DFT results

Compound; Case; Functional; Remark; N_unpaired (q = +1); N_unpaired (q = 0)
KTP-type potassium germanyl phosphate; K interstitial; r2SCAN with HSE06 band edges; further charges may be stable; 0.00; 1